Calculated properties

At the r²SCAN level, rhombohedral Ba₂RhPdGa₆ [R3̄m] shows a partial DOS of Ba 5d states at EF per eV and Ba atom of 0.26, a partial DOS of Rh 4d states at EF per eV and Rh atom of 0.54, a partial DOS of Pd 4d states at EF per eV and Pd atom of 0.15, a partial DOS of Ga 4s states at EF per eV and Ga atom of 0.031 and a partial DOS of Ga 4p states at EF per eV and Ga atom of 0.32.